[DFT-r2SCAN] Co2 Ga4 Sc1 (I4/mmm, no. 139), at a pressure of 8 GPa: density of states N(E) averaged over approximately EF ± 0.2 eV = 0.557 states/eV per atom, electron spin polarization in an energy window around EF = -2.43 %, max. atomic spin moment ms = 0.251 μB